## orthorhombic KBF4
r²SCAN+rVV10 results
net magnetic moment μ: 0.00 μB/atom

## Co2AsS3 in P21
PBEsol results
remark: the magnetic order is undecided
net magnetic moment μ: 0.06 μB/atom

## CrSi2O5 in C2/m
r²SCAN+U results
net magnetic moment μ: 0.00 μB/atom

## Sr2NbO4 in Cmce, #64
r²SCAN+rVV10 results
net magnetic moment μ: 0.00 μB/atom

## RuVO5 in Imma, #74
r²SCAN+U results
net magnetic moment μ: 0.00 μB/atom

## Ca4Ni3B4N4 in P-42m, #111
PBE results
net magnetic moment μ: 0.00 μB/atom

## V2Pd in P4/nmm, #129
PBEsol results
net magnetic moment μ: 0.00 μB/atom

## VH2BO5 in P1, #1
r²SCAN results
net magnetic moment μ: 0.00 μB/atom

## ArCuSe in P4/nmm, #129
r²SCAN+D4 results
net magnetic moment μ: 0.00 μB/atom

## BaGdThAs3 in P3m1, #156
r²SCAN+rVV10 results
net magnetic moment μ: 0.00 μB/atom

## BaCu in R-3m, #166
r²SCAN+rVV10 results
net magnetic moment μ: 0.00 μB/atom

## YTe2 in P4/nmm, #129
vdW-DF-cx results
net magnetic moment μ: 0.00 μB/atom